Calculated properties

Formula	Symmetry	Functional	Result
Nb3WMo	C2/m, no. 12	r2SCAN+rVV10	cell volume 337.6 Å³; number of atoms in the cell 20
L12 TiPd3	-	EAM (force field)	unit cell volume 62.91 Å³; number of atoms in the cell 4
In5GaN6	P31m, no. 157	r2SCAN+D3(BJ)-ATM	volume of the unit cell 176.4 Å³; number of formula units Z 1; volume per atom 14.70 Å³
TiRu	R-3m, no. 166	DFT (PBEsol)	unit cell volume (hexagonal axes) 87.24 Å³; number of formula units Z 3
LaLuS2	R-3m, no. 166	SevenNet-l3i5 (machine-learned potential)	volume of the conventional unit cell (hexagonal axes, Z = 3) 267.3 Å³
YHf2N3	P63mc	DFT (PBEsol)	unit cell volume (12 atoms) 146.4 Å³; volume per atom 12.20 Å³
NaMgBO3	C2/c	r2SCAN meta-GGA	unit cell volume (24 atoms) 237.4 Å³
Cs2MnI4	Pnma	r2SCAN+U+rVV10	unit cell volume 1306 Å³; number of formula units Z 4